Computed values

Ac₃Pd₄ (R3̄, no. 148)
functional: isotropic Eliashberg theory in r²SCAN
r2SCAN-based critical temperature within the isotropic Migdal–Eliashberg formalism: 0.2 K